crystal  symmetry  functional  remark  total spin moment per formula unit [μB]
VAu4  C2/m, monoclinic  v2-sregTM  -  0.00
LuCo3  R-3m, rhombohedral  optB88-vdW  -  3.6
CuMnP2O7  P21, monoclinic  PBE+U  another spin order may be lower  4.00
TaNbB2  Amm2, orthorhombic  DFT-PBE  -  0.00
Li2Ba7SrMn2W2Te2O24  R3m, rhombohedral  r²SCAN+U  -  0.00
CoNiCu4  Cm  DFT-HSE06  another spin order may be lower  2.87
Ni2FeAlV2O8  C2/m, monoclinic  r²SCAN+U  -  5.00
PdCo2NiGe2  P3m1  EV93  another spin order may be lower  1.05
nickel monophosphide (NiP)  Fm-3m, cubic  DFT-r2SCAN  -  0.00
CsErCdTe3  Cmcm, orthorhombic  DFT-r2SCAN  4f moments left out  0.00
HfZr2N3  Immm  DFT-r2SCAN  -  0.00
Tl3Si26  P-3m1, trigonal  r²SCAN+rVV10  -  0.00